We ran r2SCAN on tetragonal ordered In₄.₅Ga₀.₅Pb (space group No. 123) (+1.5% biaxial strain in the (010) plane) (remark: doubtful: the k-mesh, or the interpolation on it, may be too coarse) and found that its shortest Ga nearest-neighbour distance is 3.134 Å, its longest Ga–X distance (X = first-shell neighbor) is 3.585 Å and its strain perpendicular to the (010) plane is -1.978 %.